DFT results

* cubic CsCmO₃ (Pm3̄m, no. 221): r²SCAN E_hull 101 meV/atom, atomization energy per atom 4.78 eV per atom, total density of states (TDOS) at EF 0.76 per eV per atom, unenhanced Sommerfeld coefficient γ 2.15 ×10⁻⁴ k_B/K per atom, ρ_calc 8.41 g/cc, total magnetic moment 5 μB per formula unit
* monoclinic ordered K₁.₅Na₀.₅UTe₃ (C2/m, no. 12): r²SCAN+rVV10 E_hull 0.0 meV/atom, atomization energy per atom 3.79 eV per atom, total density of states (TDOS) at EF 0.19 per eV per atom, unenhanced Sommerfeld coefficient γ 2.70 mJ/(mol K²), ρ_calc 5.32 g/cc, formation energy per atom including spin-orbit coupling -1.213 eV per atom
* orthorhombic rhodium nickel antimonide Rh₂NiSb (Pmmn, no. 59): r²SCAN E_hull 53 meV/atom, atomization energy per atom 4.75 eV per atom, total density of states (TDOS) at EF 0.72 per eV per atom, unenhanced Sommerfeld coefficient γ 6.80 mJ/(mol K²), ρ_calc 11.11 g/cc, formation energy per atom including spin-orbit coupling -0.223 eV per atom
* hexagonal vanadium sulfide VS (P6̄m2, no. 187): r²SCAN E_hull 312 meV/atom, atomization energy per atom 4.82 eV per atom, total density of states (TDOS) at EF 0.72 per eV per atom, unenhanced Sommerfeld coefficient γ 3.38 mJ/(mol K²), ρ_calc 5.19 g/cc; vs observed: VS (phase not stated): density 4.89 g/cm³